Computed values

Task: estimate the PET-OMAD-S (machine-learned potential) result for Cu3Au-type Ir₃Nb.
Answer: lowest zone-center optical phonon frequency (negative if imaginary) 136.0 1/cm, mean coefficient of linear thermal expansion at T = 300 K 6.015 ppm/°C, Grüneisen parameter at 300 K 2.034, heat capacity at 300 K under constant pressure 96.24 J/(mol K) and S at 298.15 K 135.32 J/(mol K)

Task: estimate the PET-OMAD-S (machine-learned potential) result for tetragonal ordered In₀.₇₅Ga₀.₂₅As (P4̄m2).
Answer: lowest zone-center optical phonon frequency (negative if imaginary) 44.33 1/cm, mean coefficient of linear thermal expansion at T = 300 K 7.548 ppm/°C, Grüneisen parameter at 300 K 0.833, heat capacity at 300 K under constant pressure 47.72 J/(mol K) and S at 298.15 K 76.66 J/(mol K)